Calculated properties

Within r²SCAN+SOC, PtAg₂Hg₂Cu₃ [Pmmm] (remark: doubtful: it includes the strain energy of another functional's geometry) is found to have a PtHg₄Cu₃–PtAg₄Cu₃ mixing energy (Pmmm endmembers as reference) of -30.65 meV per atom.